According to r2SCAN, La2PtAuZn4 in Amm2 has an unscreened plasma frequency of 3.72 eV, a Fermi velocity v_F (rms) of 4.60 ×10⁵ m/s, a product of resistivity and mean free path of 17.5 ×10⁻¹⁶ Ω m², a plasma frequency along the direction where it is lowest of 3.07 eV, a largest principal plasma frequency of 4.27 eV and a product of bulk resistivity and mean free path (ρ_0λ) along the optimal axis of 14.4 ×10⁻¹⁶ Ω m².

At the r2SCAN level, Ti₅NbSn₂ in I4/mmm shows an unscreened plasma frequency of 2.06 eV, a Fermi velocity v_F (rms) of 1.97 ×10⁵ m/s, a product of resistivity and mean free path of 25.2 ×10⁻¹⁶ Ω m², a plasma frequency along the direction where it is lowest of 1.99 eV, a largest principal plasma frequency of 2.21 eV and a product of bulk resistivity and mean free path (ρ_0λ) along the optimal axis of 21.7 ×10⁻¹⁶ Ω m².

According to r2SCAN+rVV10, NiCoTe2 in Ibam has an unscreened plasma frequency of 2.60 eV, a Fermi velocity v_F (rms) of 3.38 ×10⁵ m/s, a product of resistivity and mean free path of 26.4 ×10⁻¹⁶ Ω m², a plasma frequency along the direction where it is lowest of 1.59 eV, a largest principal plasma frequency of 3.10 eV and a product of bulk resistivity and mean free path (ρ_0λ) along the optimal axis of 19.3 ×10⁻¹⁶ Ω m².

At the r2SCAN level, Ba₃Ce₂UN₆ in C2/m shows an unscreened plasma frequency of 1.97 eV, a Fermi velocity v_F (rms) of 2.65 ×10⁵ m/s, a product of resistivity and mean free path of 38.9 ×10⁻¹⁶ Ω m², a plasma frequency along the direction where it is lowest of 1.35 eV, a largest principal plasma frequency of 2.35 eV and a product of bulk resistivity and mean free path (ρ_0λ) along the optimal axis of 29.0 ×10⁻¹⁶ Ω m².

According to r2SCAN, ScHf₃Cu₂ in P4mm has an unscreened plasma frequency of 3.60 eV, a Fermi velocity v_F (rms) of 3.44 ×10⁵ m/s, a product of resistivity and mean free path of 14.3 ×10⁻¹⁶ Ω m², a plasma frequency along the direction where it is lowest of 2.62 eV, a largest principal plasma frequency of 4.00 eV and a product of bulk resistivity and mean free path (ρ_0λ) along the optimal axis of 11.6 ×10⁻¹⁶ Ω m².

According to r2SCAN, Nd₅Ga₃ in I4/mcm has an unscreened plasma frequency of 1.79 eV, a Fermi velocity v_F (rms) of 1.78 ×10⁵ m/s, a product of resistivity and mean free path of 32.1 ×10⁻¹⁶ Ω m², a plasma frequency along the direction where it is lowest of 1.25 eV, a largest principal plasma frequency of 2.00 eV and a product of bulk resistivity and mean free path (ρ_0λ) along the optimal axis of 26.4 ×10⁻¹⁶ Ω m².

According to r2SCAN, PdPt₃Cu₂ in Fddd has an unscreened plasma frequency of 2.86 eV, a Fermi velocity v_F (rms) of 2.12 ×10⁵ m/s, a product of resistivity and mean free path of 14.9 ×10⁻¹⁶ Ω m², a plasma frequency along the direction where it is lowest of 2.49 eV, a largest principal plasma frequency of 3.14 eV and a product of bulk resistivity and mean free path (ρ_0λ) along the optimal axis of 12.3 ×10⁻¹⁶ Ω m².

According to r2SCAN, SrPtZn₁₁ in C2/m has an unscreened plasma frequency of 5.30 eV, a Fermi velocity v_F (rms) of 7.20 ×10⁵ m/s, a product of resistivity and mean free path of 13.6 ×10⁻¹⁶ Ω m², a plasma frequency along the direction where it is lowest of 4.47 eV, a largest principal plasma frequency of 6.26 eV and a product of bulk resistivity and mean free path (ρ_0λ) along the optimal axis of 10.5 ×10⁻¹⁶ Ω m².

According to r2SCAN, La₁₄YMg in Amm2 has an unscreened plasma frequency of 1.64 eV, a Fermi velocity v_F (rms) of 1.74 ×10⁵ m/s, a product of resistivity and mean free path of 34.7 ×10⁻¹⁶ Ω m², a plasma frequency along the direction where it is lowest of 1.49 eV, a largest principal plasma frequency of 1.90 eV and a product of bulk resistivity and mean free path (ρ_0λ) along the optimal axis of 27.7 ×10⁻¹⁶ Ω m².

According to r2SCAN, La₄MgZn₂Al in R-3m has an unscreened plasma frequency of 3.16 eV, a Fermi velocity v_F (rms) of 3.09 ×10⁵ m/s, a product of resistivity and mean free path of 17.2 ×10⁻¹⁶ Ω m², a plasma frequency along the direction where it is lowest of 2.99 eV, a largest principal plasma frequency of 3.23 eV and a product of bulk resistivity and mean free path (ρ_0λ) along the optimal axis of 16.3 ×10⁻¹⁶ Ω m².

At the r2SCAN level, Fe₄CuZn₅ in P4/mmm shows an unscreened plasma frequency of 4.73 eV, a Fermi velocity v_F (rms) of 5.22 ×10⁵ m/s, a product of resistivity and mean free path of 12.4 ×10⁻¹⁶ Ω m², a plasma frequency along the direction where it is lowest of 2.97 eV, a largest principal plasma frequency of 5.40 eV and a product of bulk resistivity and mean free path (ρ_0λ) along the optimal axis of 9.90 ×10⁻¹⁶ Ω m².

According to r2SCAN, Rh₃IrCu in P-1 has an unscreened plasma frequency of 3.95 eV, a Fermi velocity v_F (rms) of 2.72 ×10⁵ m/s, a product of resistivity and mean free path of 9.52 ×10⁻¹⁶ Ω m², a plasma frequency along the direction where it is lowest of 3.40 eV, a largest principal plasma frequency of 4.76 eV and a product of bulk resistivity and mean free path (ρ_0λ) along the optimal axis of 7.35 ×10⁻¹⁶ Ω m².

According to r2SCAN, ThNiSiH in P3m1 has an unscreened plasma frequency of 3.71 eV, a Fermi velocity v_F (rms) of 4.40 ×10⁵ m/s, a product of resistivity and mean free path of 17.2 ×10⁻¹⁶ Ω m², a plasma frequency along the direction where it is lowest of 3.14 eV, a largest principal plasma frequency of 4.65 eV and a product of bulk resistivity and mean free path (ρ_0λ) along the optimal axis of 11.2 ×10⁻¹⁶ Ω m².

At the r2SCAN level, Ba₂PdAl₄Si₃ in P-4m2 shows an unscreened plasma frequency of 3.24 eV, a Fermi velocity v_F (rms) of 5.74 ×10⁵ m/s, a product of resistivity and mean free path of 29.4 ×10⁻¹⁶ Ω m², a plasma frequency along the direction where it is lowest of 1.39 eV, a largest principal plasma frequency of 3.84 eV and a product of bulk resistivity and mean free path (ρ_0λ) along the optimal axis of 21.4 ×10⁻¹⁶ Ω m².

At the r2SCAN level, Sc₈CO₃S₃ in R-3m shows an unscreened plasma frequency of 2.33 eV, a Fermi velocity v_F (rms) of 2.90 ×10⁵ m/s, a product of resistivity and mean free path of 28.7 ×10⁻¹⁶ Ω m², a plasma frequency along the direction where it is lowest of 1.95 eV, a largest principal plasma frequency of 2.50 eV and a product of bulk resistivity and mean free path (ρ_0λ) along the optimal axis of 25.4 ×10⁻¹⁶ Ω m².

At the r2SCAN level, Ti₂Co₂Sn in R-3m shows an unscreened plasma frequency of 3.41 eV, a Fermi velocity v_F (rms) of 3.26 ×10⁵ m/s, a product of resistivity and mean free path of 14.5 ×10⁻¹⁶ Ω m², a plasma frequency along the direction where it is lowest of 3.29 eV, a largest principal plasma frequency of 3.48 eV and a product of bulk resistivity and mean free path (ρ_0λ) along the optimal axis of 13.4 ×10⁻¹⁶ Ω m².